intermetallic Mg₂Rh₃In [Cmmm]; r²SCAN; volume: 15.3 Å³ per atom